When RbK2PtO4 (I-4m2) is calculated with r2SCAN, the total magnetic moment is 0.00 μB per formula unit. We ran r2SCAN on Ag2CdSnSeS3 (Cm) and found that its total magnetic moment is 0.00 μB per formula unit. When PbTeO4 (C2/c) is calculated with HSE06, the total magnetic moment is 0.00 μB per formula unit. We ran r2SCAN on mullite-type Bi2Fe4O9 and found that its total magnetic moment is 0.00 μB per formula unit. We ran r2SCAN+rVV10 on TlAcTe2 (Fm-3m) and found that its total magnetic moment is 0.00 μB per formula unit. We ran r2SCAN on Ta5Os3C (P63/mcm) and found that its total magnetic moment is 0.00 μB per formula unit. We ran r2SCAN on CaMgAl3 (I-4m2) and found that its total magnetic moment is 0.00 μB per formula unit. We ran r2SCAN+rVV10 on BeTi2N3 (P2/m) and found that its total magnetic moment is 0.00 μB per formula unit. We ran r2SCAN on Rb2CuP (Pnma) and found that its total magnetic moment is 0.00 μB per formula unit. We ran r2SCAN+rVV10 on KCeNpS4 (Imma) and found that its total magnetic moment is 4.00 μB per formula unit. When Ba2CaCrO6 (Cmc21) is calculated with r2SCAN+U, the total magnetic moment is 0.00 μB per formula unit. We ran r2SCAN+rVV10 on Rb2LaNpSe4 (P2/m) and found that its total magnetic moment is 0.00 μB per formula unit.